[DFT (r2SCAN)] TaNbSi3C5 in P3m1, at 3 GPa: ΔV/V0 = -1.398 %
[hybrid DFT (HSE06)] calcite CaCO3 in R-3c, at 8 GPa: ΔV/V0 = -8.346 %